Calculated properties

1. La4BiSbS2 [P2/m]: r2SCAN+rVV10 mean Bader charge (La) 1.57 e, mean Bader charge (Bi) -1.56 e, mean Bader charge (Sb) -1.66 e, mean Bader charge (S) -1.53 e